Computed values

ordered AlSnSe1.5S0.5 [Fmm2], uniaxial strain ε = -4.5% along [010]
functional: HISS
volume: 25 Å³/atom

NiMgNa2F6 [P21/c]
functional: r2SCAN+U
volume: 11 Å³/atom